We ran r²SCAN+U on triuranium octoxide (U3O8) (Cmmm, no. 65) and found that its total spin moment is 0.00 μB per formula unit.
We ran r²SCANh on iron pyrite (FeS2) and found that its total spin moment is 0.00 μB per formula unit.